Calculations on AlGa3PAs3 (No. 25) (-3% (001) biaxial strain) with DFT-PBEsol yield an energy difference ΔE with respect to the unstrained lattice of 15.74 meV/atom and a ⟨σ∥⟩ (tension positive) of -3.954 GPa.

Calculations on Sn2SrI6 (No. 12) with r2SCAN+rVV10 yield a shear modulus μ of 6.6 GPa, a Young modulus of 17.0 GPa, a Poisson's ratio σ of 0.30, a crystallographic density Dx of 4.72 g/cm3, a bulk modulus under hydrostatic loading of 13.7 GPa and a universal anisotropy of 0.26.

Calculations on PdCoSc2 (No. 123) with DFT-r2SCAN yield a reflectance dip wavelength of 550 nm and a reflectivity at the dip of 38 %.

Calculations on Be2Co2Si (No. 139) with DFT-PBEsol yield an atomic volume of 9.1 A^3/atom.

With DFT-r2SCAN, we obtain for Ga4InSc5 (No. 123) a reflectivity at 450 nm of 55 %, a reflectivity at 550 nm of 57 %, a reflectivity at 633 nm of 58 % and a reflectivity at 650 nm of 58 %.

Calculations on EuBaLiO3 (No. 63) with DFT-r2SCAN yield a magnetization M of 1.00 μB per atom.

Calculations on InNbO2 (No. 166) with vdW-DF-C09 yield an E_f of -1.92 eV/atom.

Calculations on C10H4Fe2O7S (P-1) with r2SCAN+rVV10 yield an E_hull of 321 meV/atom, a cohesive energy of 5.46 eV/atom and a crystallographic density Dx of 2.07 g/cm3.

Calculations on ZrHfNaN3 (No. 12) with DD-r2SCANH yield a computed Eg of 3.14 eV.

Calculations on ZrMn4As2 (P42/mnm) with DFT-r2SCAN yield a magnetization M of 0.00 μB per atom.

Calculations on NiSbP (No. 14) with DFT-r2SCAN yield a plasma energy of 3.36 eV, an rms band velocity at the Fermi level of 4.43 ×10⁵ m/s, a product of electrical resistivity ρ and carrier mean free path λ of 20.9 ×10⁻¹⁶ Ω m², an ωp,min of 3.00 eV, a maximum Drude plasma frequency of 3.74 eV and a resistivity–mean free path product along the best axis of 18.8 ×10⁻¹⁶ Ω m².

With r2SCAN+rVV10, we obtain for SiBr2 (C2/c) an E_hull of 50 meV/atom, a cohesive energy of 3.28 eV/atom and a crystallographic density Dx of 3.10 g/cm3.